Formula & Method & Result \\
\hline
junction between AlAs and InₓAl₁₋ₓAs (x = 0.375), strained to In₀.₃₇₅Al₀.₆₂₅As (001) & HSE06 + SOC & ΔEc (In₀.₃₇₅Al₀.₆₂₅As relative to AlAs) 0.103 eV; ΔEv (AlAs relative to In₀.₃₇₅Al₀.₆₂₅As) -0.115 eV; calculated bandgap of AlAs 1.74 eV; calculated bandgap of In₀.₃₇₅Al₀.₆₂₅As 1.73 eV \\
In0.125Al0.875As/In0.3125Ga0.6875As on InP(001) & HSE06 + SOC & ΔEc (In₀.₃₁₂₅Ga₀.₆₈₇₅As relative to In₀.₁₂₅Al₀.₈₇₅As) -0.682 eV; ΔEv (In₀.₁₂₅Al₀.₈₇₅As relative to In₀.₃₁₂₅Ga₀.₆₈₇₅As) -0.408 eV; calculated bandgap of In₀.₁₂₅Al₀.₈₇₅As 1.679 eV; calculated bandgap of In₀.₃₁₂₅Ga₀.₆₈₇₅As 0.589 eV \\
junction between Si₁₋ₓGeₓ (x = 0.15625) and Si₁₋ₓGeₓ (x = 0.75), strained to Si₀.₂₅Ge₀.₇₅ (001) & HSE06 + SOC & ΔEc (Si₀.₂₅Ge₀.₇₅ relative to Si₀.₈₄₃₇₅Ge₀.₁₅₆₂₅) 0.568 eV; ΔEv (Si₀.₈₄₃₇₅Ge₀.₁₅₆₂₅ relative to Si₀.₂₅Ge₀.₇₅) -0.321 eV; calculated bandgap of Si₀.₈₄₃₇₅Ge₀.₁₅₆₂₅ 0.678 eV; calculated bandgap of Si₀.₂₅Ge₀.₇₅ 0.925 eV \\
β-Ga2O3/β-Al0.25Ga1.75O3 on β-AlGaO3(001) & a dielectric-dependent hybrid + SOC & ΔEc (β-Al₀.₂₅Ga₁.₇₅O₃ relative to β-Ga₂O₃) 0.199 eV; calculated bandgap of β-Ga₂O₃ 5.256 eV; calculated bandgap of β-Al₀.₂₅Ga₁.₇₅O₃ 5.453 eV \\